DFT results

compound  space group  theory  formation energy [eV per atom]
LaPtSiN  P4/nmm, tetragonal  r²SCAN  -1.37